orthorhombic Nb2Ni3Rh3 (space group Pmmm, no. 47); DFT-r2SCAN; conventional cell volume 106.6 Å³; number of atoms in the cell 8; volume per atom 13.32 Å³
monoclinic WMo5 (space group P2/m, no. 10); EAM (force field); conventional cell volume (6 atoms) 94.26 Å³; volume per atom 15.71 Å³
Mo2PtNi (space group Pmm2); EAM (force field); conventional cell volume 59.38 Å³; number of formula units Z 1
ReB2-type WB2 (space group P63/mmc); PET-OMAD-S (machine-learned potential); conventional cell volume (Z = 2) 56.27 Å³; volume per atom 9.379 Å³
monoclinic Ti2Si2O7 (space group C2/m, no. 12); DFT-HSE06; conventional cell volume 242.2 Å³; number of atoms in the cell 22
trigonal Hg2W3MoSe6S2 (space group P-3m1, no. 164); r2SCAN+rVV10; conventional cell volume 592.5 Å³; number of formula units Z 2
AuAg (space group Pmmn); AM05; conventional cell volume (Z = 2) 67.10 Å³
FeZn2InN (space group P4/mmm); DFT-HSE06 (remark: not the ground state; doubtful); conventional cell volume (5 atoms) 77.28 Å³